PBE+D3(BJ) run on α-SnO finished: unit cell volume = 70.08 Å³, number of formula units Z = 2
DFT-PBE run on B2 NiMn finished: cell volume = 24.89 Å³, number of atoms in the cell = 2